Simulation summary

| formula | symmetry | functional | result |
|---|---|---|---|
| AmLiRb2Cl6 | Fm-3m, cubic | r²SCAN+rVV10 | E_coh 3.70 eV per atom; theoretical density 3.77 g cm⁻³ |
| SrSiAsP | I212121, orthorhombic | AFQMC | E_coh 3.966 eV per atom |